DFT results

[r2SCAN with HSE06 band edges] rock-salt MgS [Fm-3m], Mg vacancy, in the growth that favours it most: charge-state +3 formation energy (EF at the VB maximum) = 1.03 eV, charge-state +2 formation energy (EF at the VB maximum) = 1.05 eV, charge-state 0 formation energy (EF at the VB maximum) = 2.71 eV, charge-state -1 formation energy (EF at the VB maximum) = 3.09 eV, charge-state -2 formation energy (EF at the VB maximum) = 4.11 eV
[r2SCAN+rVV10 with HSE06 band edges] magnesium indium tin arsenide (MgIn2SnAs4) [No. 121], v_Sn center, under the most favorable growth conditions for the defect: charge-state +2 formation energy (EF at the VB maximum) = 1.58 eV, charge-state +1 formation energy (EF at the VB maximum) = 2.18 eV, charge-state 0 formation energy (EF at the VB maximum) = 2.36 eV, charge-state -1 formation energy (EF at the VB maximum) = 3.64 eV, charge-state -2 formation energy (EF at the VB maximum) = 5.07 eV
[r2SCAN with HSE06 band edges] FeSbSe [No. 14], N_Se center, under the most favorable growth conditions for the defect: charge-state +3 formation energy (EF at the VB maximum) = 0.82 eV, charge-state +2 formation energy (EF at the VB maximum) = 1.10 eV
[r2SCAN+rVV10 with HSE06 band edges] tungsten molybdenum sulfide (WMoS4) [No. 38], Nb_Mo center, under the most favorable growth conditions for the defect: charge-state 0 formation energy (EF at the VB maximum) = 0.28 eV, charge-state -1 formation energy (EF at the VB maximum) = 0.38 eV
[r2SCAN with HSE06 band edges] potassium lithium gallium fluoride (K2LiGaF6) [No. 225], v_Ga center, under the most favorable growth conditions for the defect: charge-state 0 formation energy (EF at the VB maximum) = 4.34 eV, charge-state -2 formation energy (EF at the VB maximum) = 8.75 eV, charge-state -3 formation energy (EF at the VB maximum) = 13.92 eV
[r2SCAN with HSE06 band edges] zinc tin phosphide (ZnSnP14) [No. 62], H_i center, under the most favorable growth conditions for the defect: charge-state +1 formation energy (EF at the VB maximum) = 0.22 eV, charge-state 0 formation energy (EF at the VB maximum) = 2.02 eV, charge-state -1 formation energy (EF at the VB maximum) = 3.02 eV
[r2SCAN+rVV10 with HSE06 band edges] cesium potassium antimonide [No. 225], K_i center, under the most favorable growth conditions for the defect: charge-state +1 formation energy (EF at the VB maximum) = 1.04 eV, charge-state 0 formation energy (EF at the VB maximum) = 2.80 eV
[r2SCAN with HSE06 band edges] BaPd2S4 [P21/m], Pd vacancy, site 2e at 0.52 0.25 0.01, in the growth that favours it most (remark: further charges may be stable): charge-state +2 formation energy (EF at the VB maximum) = 0.85 eV, charge-state -1 formation energy (EF at the VB maximum) = 2.50 eV, charge-state -2 formation energy (EF at the VB maximum) = 3.94 eV
[r2SCAN with HSE06 band edges] calcium nitride fluoride [No. 227], Ca_i center, under the most favorable growth conditions for the defect (remark: further charges may be stable): charge-state +2 formation energy (EF at the VB maximum) = 1.88 eV
[r2SCAN+rVV10 with HSE06 band edges] PNF2 [Cmc21], F vacancy, in the growth that favours it most (remark: further charges may be stable): charge-state +1 formation energy (EF at the VB maximum) = -0.21 eV, charge-state 0 formation energy (EF at the VB maximum) = 1.82 eV, charge-state -1 formation energy (EF at the VB maximum) = 5.84 eV
[r2SCAN+rVV10 with HSE06 band edges] indium monotelluride [No. 166], F_Te center, under the most favorable growth conditions for the defect: charge-state +1 formation energy (EF at the VB maximum) = 1.08 eV, charge-state 0 formation energy (EF at the VB maximum) = 1.47 eV, charge-state -1 formation energy (EF at the VB maximum) = 1.63 eV
[r2SCAN+rVV10 with HSE06 band edges] potassium aluminum arsenide (K3Al2As3) [No. 11], H_i center, under the most favorable growth conditions for the defect: charge-state +1 formation energy (EF at the VB maximum) = 0.42 eV, charge-state -1 formation energy (EF at the VB maximum) = 2.44 eV